| Compound | Space group | Functional | Calculated smallest direct gap [eV] |
|---|---|---|---|
| CuHg2SbS4 | I-42m | DFT-PBEsol | 0.757 |
| Li5CuO4 | C2/m | GW (G0W0@HSE06) | 4.594 |
| Ba4PbTeSe4 | I4/m | DFT-HSE06 | 2.416 |
| SiH2Br2 | C2/c | rVV10 | 4.462 |